Simulation summary

Q: What does LDA give for orthorhombic Sn$_2$PdIn$_5$ (#25)?
A: The conventional cell volume is 185.7 Å³ and the number of atoms in the cell is 8.

Q: What does r²SCAN give for orthorhombic SnGa$_2$Ti$_3$ (#71)?
A: The unit cell volume is 400.6 Å³ and the number of atoms in the cell is 24.